DFT results

Ba3Zr2O7 (space group No. 139), Va_O, on the 2b lattice site at 0, 0, 0.5; r²SCAN with HSE06 band edges (remark: further charges may be stable); number of unpaired spins in charge state +2: 0.00; number of unpaired spins in charge state +1: 1; number of unpaired spins in charge state 0: 0.00
Cd15Be8AuO24 (space group P1); r2SCAN; G: 41 GPa; tensile modulus: 111 GPa
silicon diselenide (space group No. 140), Si_Se, growth conditions most conducive to defect formation; r²SCAN+rVV10 with HSE06 band edges (remark: further charges may be stable); formation energy (EF = Eg/2): 2.55 eV
TaNi2Al (space group No. 225); r²SCAN+rVV10; volume per atom: 13.0 Å³/atom